Calculated properties

Q: What does the bands' velocities (r2SCAN, with PBEsol's spin-orbit correction) give for SnNi5As2 (space group Immm)?
A: The ħω_p (r²SCAN) is 4.07 eV.

Task: estimate the HSE06 + spin-orbit coupling result for mobile electrons in NaSn(C2O4)F·H2O (space group P-1).
Answer: absolute Seebeck coefficient S(T = 900 K) at doping level N = 1e+18 cm⁻³ -775 μV K⁻¹, absolute Seebeck coefficient S(T = 900 K) at doping level N = 1e+19 cm⁻³ -576 μV K⁻¹, absolute Seebeck coefficient S(T = 900 K) at doping level N = 1e+20 cm⁻³ -377 μV K⁻¹ and absolute Seebeck coefficient S(T = 900 K) at doping level N = 1e+21 cm⁻³ -174 μV K⁻¹

Task: estimate the DFT (r2SCAN) result for Mn19Co4S14 (space group Amm2).
Answer: magnetization M 0.60 μB per atom

Q: What does DFT (r2SCAN) give for the (211) surface plane of Ru3PaB (space group Pm-3m)?
A: The γ_surf is 2.72 J/m².

Q: What does r2SCAN+rVV10 give for Ir(001) on Mo2N(001) (anti-anatase structure)?
A: The vertical distance across the interface is 1.95 Å.

Task: estimate the DFT (r2SCAN) result for LaYMg14 (space group Amm2).
Answer: formation energy 0.02 eV atom⁻¹

Q: What does DFT (r2SCAN) give for AuZrMg (space group P63/mmc)?
A: The real part of the dielectric function at 633 nm is 3.1 and the dielectric loss factor ε″ at 633 nm wavelength is 21.

Task: estimate the HSE06+D3(BJ) result for MoReS3Te (space group P3m1) (at 1.5 gigapascals) (remark: without LO-TO splitting).
Answer: top zone-centre optical mode 493 cm⁻¹

Q: What does DFT (r2SCAN) give for Al2ZnSr2 (space group C2/m)?
A: The elastic stiffness constant C44 is 30.3 GPa, the elastic stiffness constant C55 is 17.9 GPa, the elastic stiffness constant C66 is 23.8 GPa, the elastic stiffness constant C15 is 2.5 GPa, the elastic stiffness constant C25 is -4.0 GPa and the elastic stiffness constant C35 is 4.5 GPa.

Q: What does r2SCAN with HSE06 band edges give for wurtzite-stannite HgCu2SiSe4?
A: The p-type doping limit above the VBM is 0.10 eV and the n-type doping limit below the CBM is 0.33 eV.

Q: What does r2SCAN+rVV10 and r2SCAN give for ZnSr2AsP (space group Cmc21)?
A: The dimensionless Fröhlich coupling strength for electrons is 0.597, the electron polaron stabilization energy is 15 meV, the electron effective mass including polaronic renormalisation is 0.21 m_0, the valence-band Fröhlich constant is 0.929, the binding energy E_pol of a hole polaron is 24 meV and the polaron-renormalised hole mass is 0.41 m_0.

Task: estimate the DFT (r2SCAN) result for Li3Er2YSe6 (space group C2/m) (remark: 4f levels left out).
Answer: formation energy relative to the convex hull 0.0 meV atom⁻¹ and density ρ 5.56 g/cc

Q: What does LAK give for SnMg6O8 (space group Fm-3m) (under biaxial strain of +1.5% in the (001) plane)?
A: The CBM effective mass is 0.35 m_0.

Task: estimate the hybrid DFT (HSE06) result for C10H16ClN2S4Sb (space group P-1).
Answer: computed Eg 3.58 eV

Task: estimate the r2SCAN+rVV10 with HSE06 band edges result for a vanadium atom occupying a Mg lattice site in ZnMgTe2 (space group I-42d).
Answer: (1+/0) charge transition level above the VBM 1.04 eV, (1+/0) charge transition level below the CBM 1.75 eV, (0/1-) charge transition level above the VBM 2.49 eV and (0/1-) charge transition level below the CBM 0.30 eV

Task: estimate the DFT (r2SCAN) result for InBi3Ba4O12 (space group Im-3m).
Answer: mean atomic volume 15.9 Å^3/atom

Q: What does DFT (r2SCAN) give for ErAsSe (space group Pnma) (300 K)?
A: The median group velocity of heat-carrying phonons along the direction of lowest thermal conductivity is 1.5 km s⁻¹ and the median τ of heat-carrying phonons along the direction of lowest κ is 12 ps.

Task: estimate the DFT (r2SCAN) result for Al4Pd2SrBa (space group Amm2).
Answer: real part of the dielectric function at 633 nm -4.1 and dielectric loss factor ε″ at 633 nm wavelength 8.6

Task: estimate the r2SCAN+rVV10 result for FeSrGe (space group P4/nmm).
Answer: nearest-neighbour Fe–Ge distance 2.55 Å and nearest-neighbour Sr–Fe distance 3.19 Å

Q: What does DFT (r2SCAN) give for Gd(TeO3)Br (space group Pnma)?
A: The magnitude of the spin contribution to the gadolinium magnetic moment in the presence of SOC is 6.81 μB.

Task: estimate the DFT (r2SCAN) result for CrSmS3 (space group Pnma) (300 K).
Answer: median speed of the phonons responsible for heat conduction along the easiest heat-flow direction 2.0 km s⁻¹ and median lifetime of heat-carrying phonons along the direction of highest thermal conductivity 6.3 ps

Q: What does r2SCAN+rVV10 give for P-WCu2S4 (600 K)?
A: The κL,a is 4.7 W m⁻¹ K⁻¹, the b-axis lattice thermal conductivity is 4.7 W m⁻¹ K⁻¹ and the κph ∥ c is 0.83 W m⁻¹ K⁻¹.

Q: What does DFT (r2SCAN) give for Ni8Ge (space group I4/mmm)?
A: The elastic stiffness constant C11 is 361 GPa, the elastic stiffness constant C12 is 99.2 GPa, the elastic stiffness constant C13 is 173 GPa, the elastic stiffness constant C33 is 289 GPa, the elastic stiffness constant C44 is 125 GPa and the elastic stiffness constant C66 is 51.4 GPa.

Q: What does DFT (r2SCAN) give for the 119Sn Mössbauer spectrum of BaFeSn3 (space group I4mm)?
A: The average isomer shift relative to CaSnO3 or SnO2 is 2.21 mm/s.